Calculated properties

## trigonal AuPd2Ni2 [No. 147]
PBEsol+DMFT at 600 K with a fixed double counting results
magnetic ions' share of the states at the poorer edge of the gap by DMFT, taken as 0 if there is no gap or a wide band sets it: 0.00 %

## cubic Be15Co8Hf6 [No. 225]
PBEsol+DMFT at 600 K with a fixed double counting results
magnetic ions' share of the states at the poorer edge of the gap by DMFT, taken as 0 if there is no gap or a wide band sets it: 0.00 %

## cubic Fe2Nb [No. 227], double counting: fixed, bands: r2scan, kelvin: 600
r2SCAN+DMFT at 600 K with a fixed double counting results
magnetic ions' share of the states at the poorer edge of the gap by DMFT, taken as 0 if there is no gap or a wide band sets it: 0.00 %

## triclinic Sn3Mn [No. 2]
PBEsol+DMFT at 600 K with a fixed double counting results
magnetic ions' share of the states at the poorer edge of the gap by DMFT, taken as 0 if there is no gap or a wide band sets it: 0.00 %
mean lasting moment of the Mn atoms by DMFT: 3.18 μB

## tetragonal CoLaN [No. 131], double counting: following, bands: r2scan, kelvin: 600
r2SCAN+DMFT at 600 K results
magnetic ions' share of the states at the poorer edge of the gap by DMFT, taken as 0 if there is no gap or a wide band sets it: 0.00 %

## trigonal Al3CuCo2 [No. 164], double counting: fixed, bands: r2scan, kelvin: 600
r2SCAN+DMFT at 600 K with a fixed double counting results
magnetic ions' share of the states at the poorer edge of the gap by DMFT, taken as 0 if there is no gap or a wide band sets it: 0.00 %

## tetragonal RhNi2 [No. 139], double counting: fixed, kelvin: 600
r2SCAN+DMFT at 600 K with a fixed double counting results
magnetic ions' share of the states at the poorer edge of the gap by DMFT, taken as 0 if there is no gap or a wide band sets it: 0.00 %

## tetragonal ZnNi7Co4 [No. 123], u: 6.3, j: 0.84, double counting: fixed, kelvin: 600
PBEsol+DMFT at 600 K with U = 6.3 eV, J = 0.84 eV and a fixed double counting results
magnetic ions' share of the states at the poorer edge of the gap by DMFT, taken as 0 if there is no gap or a wide band sets it: 0.00 %

## cubic MnRe4V3 [No. 229], double counting: fixed, bands: r2scan, kelvin: 600
r2SCAN+DMFT at 600 K with a fixed double counting results
magnetic ions' share of the states at the poorer edge of the gap by DMFT, taken as 0 if there is no gap or a wide band sets it: 0.00 %

## monoclinic V6Ti6N11 [No. 12], double counting: following, bands: pbesol, kelvin: 600
PBEsol+DMFT at 600 K results
magnetic ions' share of the states at the poorer edge of the gap by DMFT, taken as 0 if there is no gap or a wide band sets it: 0.00 %

## cubic PtNi10Co12B6 [No. 225], double counting: fixed, bands: pbesol, kelvin: 600
PBEsol+DMFT at 600 K with a fixed double counting results
magnetic ions' share of the states at the poorer edge of the gap by DMFT, taken as 0 if there is no gap or a wide band sets it: 0.00 %

## Fe7Al [Im-3m]
r2SCAN+DMFT at 600 K with a fixed double counting results
magnetic ions' share of the states at the poorer edge of the gap by DMFT, taken as 0 if there is no gap or a wide band sets it: 0.00 %
mean lasting moment of the Fe atoms by DMFT: 1.49 μB